DFT results

Cd3Pt4Li (I4/mmm) by BEEF-vdW -> formation energy from the elements -0.4 eV per atom
ScWReO8 (P3m1) by r²SCAN+rVV10 -> formation energy from the elements -2.4 eV per atom